DFT results

Q: What does PBEsol+DMFT give for RhPb2 (space group Fm-3m)?
A: The electronic specific heat coefficient is 3.807 mJ/(mol K²).